r2SCAN+rVV10 gives GdIBrCl in P-1 an exfoliation energy of 9.6 meV/Å². r2SCAN+D4 gives Ge3HS5Cl in P1 an exfoliation energy of 8.7 meV/Å². optB86b-vdW predicts that Cd$_5$Te$_4$I$_2$ in P$\bar{4}$m2, #115 has an exfoliation energy of 15.0 meV/Å². r2SCAN+rVV10 predicts that Al$_2$Mg$_2$Se$_3$S$_2$ in P$\bar{3}$m1, #164 has an exfoliation energy of 14.5 meV/Å², a depth of a free layer's highest filled level below the vacuum's of 5.07 eV, a net moment of a free layer of 0 μB per nm², a calculated excess of a free layer's least direct gap over its band gap of 0.10 eV and a calculated excess of a free layer's band gap over the crystal's of 0.09 eV. r2SCAN+rVV10 gives 1T-ZrTe$_2$ in P$\bar{3}$m1, #164 an exfoliation energy of 21.0 meV/Å². optB86b-vdW predicts that Sn$_2$P$_2$Se$_6$ in C2/m, #12 has an exfoliation energy of 20.8 meV/Å². r2SCAN+rVV10 gives tetragonal BiOI in P4/nmm, #129 an exfoliation energy of 17.1 meV/Å². r2SCAN+rVV10 predicts that SiTe$_2$ in C222, #21 has an exfoliation energy of 14.1 meV/Å². r2SCAN+D4 predicts that Bi$_2$Ge$_2$Te$_5$ in P3m1, #156 has an exfoliation energy of 16.1 meV/Å². r2SCAN+D4 gives ZrNBr in Pmmn, #59 an exfoliation energy of 9.8 meV/Å² and a depth of a free layer's lowest empty level below the vacuum's of 4.48 eV. r2SCAN+D3 predicts that CuNCl in C2/m, #12 has an exfoliation energy of 19.4 meV/Å². r2SCAN+rVV10 gives InSBr in P3m1, #156 an exfoliation energy of 14.0 meV/Å². r2SCAN+D4 predicts that ZrSiO4 in R-3m has an exfoliation energy of 16.7 meV/Å². r2SCAN+rVV10 predicts that CuBr-IV in P4/nmm, #129 has an exfoliation energy of 16.8 meV/Å². r2SCAN+rVV10 gives MgBi$_2$S$_4$ in C2/m, #12 an exfoliation energy of 30.0 meV/Å² and an exfoliation energy without the dispersion term of 17.4 meV/Å². r2SCAN+rVV10 predicts that TaTe$_4$I in P$\bar{1}$, #2 has an exfoliation energy of 18.0 meV/Å², a depth of a free layer's highest filled level below the vacuum's of 5.34 eV, a net moment of a free layer of 0 μB per nm², a calculated excess of a free layer's least direct gap over its band gap of 0.08 eV and a calculated excess of a free layer's band gap over the crystal's of 0.29 eV.